Computed values

When SrPtCu4 intermetallic [No. 187] is calculated with TM, the cell volume is 95.62 Å³ and the number of atoms in the cell is 6.

We ran r2SCAN+rVV10 on yttrium cobalt germanide (YCoGe2) [No. 63] and found that its cell volume (16 atoms) is 277.5 Å³.

We ran DFT (r2SCAN) on TiNiPt2 intermetallic [No. 123] and found that its cell volume (4 atoms) is 55.64 Å³.

We ran rev-vdW-DF2 on SbTe4 [No. 124] and found that its cell volume (Z = 2) is 333.9 Å³ and its volume per atom is 33.39 Å³.

When bismuth protactinium sulfide (BiPaS4) [No. 12] is calculated with r2SCAN+rVV10, the cell volume is 327.0 Å³ and the number of atoms in the cell is 12.

We ran DFT (r2SCAN) on barium strontium ruthenium oxide (BaSrRuO4) [No. 107] and found that its cell volume is 200.9 Å³ and its number of atoms in the cell is 14.

When MoTaTi4Zr2Ge4 [No. 107] is calculated with hybrid DFT (HSE06), the cell volume (24 atoms) is 401.4 Å³.

When In6AlSb7 [R3m] is calculated with DFT (PBEsol), the cell volume (hexagonal axes) is 1423 Å³ and the number of atoms in the cell is 42.

When magnesium aluminum selenide (Mg2Al2Se5) [No. 164] is calculated with rev-vdW-DF2, the cell volume is 211.0 Å³ and the number of formula units Z is 1.

When PrZn11 intermetallic [No. 141] is calculated with DFT (r2SCAN), the cell volume is 748.3 Å³ and the number of formula units Z is 4.

We ran SevenNet-0 (machine-learned potential) on lutetium tantalum sulfide (LuTaS4) [No. 115] and found that its cell volume (6 atoms) is 120.0 Å³.

When CuVO5P [No. 9] is calculated with r2SCAN+rVV10, the cell volume (Z = 4) is 349.8 Å³.

When CdI2-type titanium ditelluride is calculated with HSE06+D3(BJ), the cell volume is 73.37 Å³ and the number of atoms in the cell is 3.

We ran r2SCAN+rVV10 on AlSr2SbO6 [No. 225] and found that its cell volume (Z = 4) is 466.4 Å³.

We ran hybrid DFT (HSE06) on HfZr2Ru3 intermetallic [No. 123] and found that its cell volume (Z = 1) is 102.2 Å³ and its volume per atom is 17.04 Å³.

When bismuth telluroiodide [No. 186] is calculated with r2SCAN+D3(BJ), the cell volume (6 atoms) is 232.0 Å³.

We ran MS-B86bl on tetragonal RuTa and found that its cell volume (2 atoms) is 31.28 Å³ and its volume per atom is 15.64 Å³.

We ran PET-OMAD-S (machine-learned potential) on rubidium oxide [No. 62] and found that its cell volume is 281.5 Å³ and its number of atoms in the cell is 12.

We ran r2SCAN+rVV10 on Pd2RhTe6 [C2/m] and found that its cell volume (18 atoms) is 482.2 Å³ and its volume per atom is 26.79 Å³.

When copper oxide (Cu3O) [No. 162] is calculated with DFT (r2SCAN), the cell volume is 85.69 Å³ and the number of formula units Z is 2.

When osbornite (titanium nitride) is calculated with SevenNet-0 (machine-learned potential), the cell volume is 76.93 Å³, the number of atoms in the cell is 8 and the volume per atom is 9.617 Å³.

When Hf20CsHTe8 [No. 6] is calculated with r2SCAN+rVV10, the cell volume is 828.0 Å³ and the number of atoms in the cell is 30.

When aluminum sulfide [No. 122] is calculated with DFT (r2SCAN), the cell volume is 1908 Å³, the number of formula units Z is 8 and the volume per atom is 47.69 Å³.

We ran DFT-LDA on cadmium diarsenide [No. 98] and found that its cell volume is 283.4 Å³ and its number of atoms in the cell is 12.

We ran DFT (r2SCAN) on Ni8Ga intermetallic [No. 139] and found that its cell volume (Z = 2) is 193.6 Å³.

When Ga4PSb3 [No. 25] is calculated with PET-OMAD-S (machine-learned potential), the cell volume is 208.9 Å³ and the number of atoms in the cell is 8.

When CoPt2 intermetallic [No. 139] is calculated with DFT (PBEsol), the cell volume (6 atoms) is 81.79 Å³.

When InGa2Al2As5 [R3m] is calculated with DFT (PBEsol), the cell volume (hexagonal axes, 30 atoms) is 713.7 Å³.

We ran DFT (r2SCAN) on Rb2Pd3Se4 [Fmmm] and found that its cell volume (Z = 4) is 988.9 Å³.

When PbHfF6 [R-3m] is calculated with hybrid DFT (HSE06), the cell volume (hexagonal axes) is 355.0 Å³, the number of atoms in the cell is 24 and the volume per atom is 14.79 Å³.

When iron trigallide [No. 136] is calculated with PET-OMat-S (machine-learned potential), the cell volume (Z = 4) is 257.1 Å³ and the volume per atom is 16.07 Å³.

We ran DFT (r2SCAN) on hafnium niobium oxide (Hf3NbO) [No. 221] and found that its cell volume (5 atoms) is 87.40 Å³.